DFT results

| formula | symmetry | case | theory | calculated band gap [eV] |
|---|---|---|---|---|
| Ta₂NiRh₅ | No. 55 | - | revTPSS | 0.0 |
| Mn₂SnS₄ | No. 65 | shear strain of +1.5% between the [010] and [100] directions | HSE06 | 1.5 |